We ran r²SCAN+rVV10 on K2NaGaP2 (Ibam) and found that its incompressibility is 29 GPa.
We ran DFT (LDA) on the sodium gallium tin oxide NaGaSnO4 (I-4) (remark: doubtful: it relaxed to a cell whose proportions differ from the given one's by over 8%) and found that its incompressibility is 40 GPa.